Computed values

formula, symmetry, method, remark, magnetic moment [μB/formula unit]
KNiGeO4, Cc, PBE+U, -, 0.00
Co6Ge5Al, Cmmm, DFT (PBEsol), another spin order may be lower, 4.30